First-principles data

CuPdSe2 (space group P-1) by r²SCAN -> colour CIELAB (L*) 71, colour CIELAB (a*) -2, colour CIELAB (b*) 3, colour CIELAB (C*) 3
MoCrAl2B2 (space group Amm2) by r²SCAN -> colour CIELAB (L*) 75, colour CIELAB (a*) 1, colour CIELAB (b*) 2, colour CIELAB (C*) 2
AuHf4N2S (space group P-6m2) by r²SCAN -> colour CIELAB (L*) 80, colour CIELAB (a*) 0.00, colour CIELAB (b*) 10, colour CIELAB (C*) 10
La6Cu5Ga (space group Cmmm) by r²SCAN -> colour CIELAB (L*) 79, colour CIELAB (a*) -1, colour CIELAB (b*) 2, colour CIELAB (C*) 3
V7Ga (space group I4/mmm) by r²SCAN -> colour CIELAB (L*) 77, colour CIELAB (a*) 2, colour CIELAB (b*) 2, colour CIELAB (C*) 3
Pt2Au (space group P-3m1) by r²SCAN -> colour CIELAB (L*) 87, colour CIELAB (a*) 1, colour CIELAB (b*) 4, colour CIELAB (C*) 4
Ca2Au7Ga2 (space group C2/m) by r²SCAN -> colour CIELAB (L*) 85, colour CIELAB (a*) -1, colour CIELAB (b*) 10, colour CIELAB (C*) 10
Ce2MgNi2 (space group P4/mbm) by r²SCAN -> colour CIELAB (L*) 79, colour CIELAB (a*) 1, colour CIELAB (b*) 0.00, colour CIELAB (C*) 1
Pd7AgSb2 (space group I4/mmm) by r²SCAN -> colour CIELAB (L*) 80, colour CIELAB (a*) 1, colour CIELAB (b*) 4, colour CIELAB (C*) 4
HoNiSn (space group P-62m) by r²SCAN -> colour CIELAB (L*) 76, colour CIELAB (a*) 7, colour CIELAB (b*) 5, colour CIELAB (C*) 9
Mg2PtAl6 (space group P-3m1) by r²SCAN -> colour CIELAB (L*) 86, colour CIELAB (a*) 1, colour CIELAB (b*) 1, colour CIELAB (C*) 2
Ba2ZnBi5 (space group I4mm) by r2SCAN+rVV10 -> colour CIELAB (L*) 82, colour CIELAB (a*) 3, colour CIELAB (b*) 6, colour CIELAB (C*) 6